gallium(III) telluride in Cc, antisite Ga on the Te sublattice, lattice site 4a (0.13 0.42 0.36), growth environment most favourable for its incorporation by r2SCAN+rVV10 with HSE06 band edges (remark: further charges may be stable) -> formation energy in the +1 charge state with the Fermi level at the valence band maximum 1.68 eV, formation energy in the 0 charge state with the Fermi level at the valence band maximum 2.32 eV, formation energy in the -1 charge state with the Fermi level at the valence band maximum 2.85 eV, formation energy in the -2 charge state with the Fermi level at the valence band maximum 4.44 eV, formation energy in the -3 charge state with the Fermi level at the valence band maximum 5.52 eV
MgCd2Zn4Te7 in R3m, +1.5% equibiaxial strain in (0001) by r2SCAN -> hole eff. mass (directional harmonic avg.) 0.305 m_e, strain energy per atom 3.446 meV per atom, average in-plane stress (tensile positive) 1.220 GPa